HSE06 hybrid DFT gives InPS2Se2 (P1) an electron effective mass of 0.33 electron masses.
r2SCAN meta-GGA gives AmK5O6 (C2/m) an electron effective mass of 35.00 electron masses.
r2SCAN+U predicts that CNiO3 (Pnma) has an electron effective mass of 17.00 electron masses.
r2SCAN+D3(BJ) predicts that C6H4INO2 (P-1) (at 1.5 GPa) has an electron effective mass of 2.82 electron masses.
r2SCAN+rVV10 gives Cl6NaNb (P2_1/c) an electron effective mass of 7.90 electron masses.
r2SCAN meta-GGA gives Sr2AlO3F (P4/nmm) an electron effective mass of 0.58 electron masses.
r2SCAN meta-GGA gives beta-Cu2O7P2 an electron effective mass of 7.90 electron masses.
DFT (PBEsol) gives As3Be4Na (R-3m) an electron effective mass of 0.32 electron masses.
DFT (PBEsol) gives Cs2CdSnTeSe3 (Cm) (on the lattice of Cs2ZnSnTeSe3) (remark: doubtful) an electron effective mass of 0.47 electron masses.
r2SCAN+D3(BJ) gives C16H4Cl4N4 (P-1) (+0.5% biaxial strain in the (001) plane) (remark: doubtful) an electron effective mass of 3.48 electron masses.
r2SCAN meta-GGA predicts that SrPdP6 (C2/m) has an electron effective mass of 0.23 electron masses.
r2SCAN+U+rVV10 predicts that CsNaMnCl4 (P21/m) has an electron effective mass of 0.58 electron masses.
mBJ predicts that AgSc5Se8 (I-4) has an electron effective mass of 1.01 electron masses.
r2SCAN+rVV10 predicts that BaFrS4Ta (P2_1/m) has an electron effective mass of 3.00 electron masses.
TM gives CS14 (R-3m) (at 1 GPa) an electron effective mass of 0.57 electron masses.
r2SCAN meta-GGA gives TiSn9O20 (C2/m) an electron effective mass of 0.27 electron masses.
r2SCAN meta-GGA gives CrF8Rb2 (C2/m) an electron effective mass of 21.00 electron masses.
r2SCAN+D4 predicts that Ag2Cs2S4Th (C2/m) has an electron effective mass of 0.68 electron masses.
r2SCAN+rVV10 predicts that RbInAl2Br8 (R-3) has an electron effective mass of 0.52 electron masses.
r2SCAN+rVV10 gives Al2MnTe4 (Fd-3m) an electron effective mass of 0.37 electron masses.
r2SCAN meta-GGA predicts that Li2MgPuS4 (P2/m) has an electron effective mass of 18.00 electron masses.
r2SCAN+rVV10 predicts that SrAuScTe3 (Cmcm) has an electron effective mass of 0.85 electron masses.
mBEEF gives CdORb2Se2Zn (Cm) an electron effective mass of 0.26 electron masses.
EV93 predicts that C6H10N4O (P-1) (at 1 GPa) has an electron effective mass of 3.02 electron masses.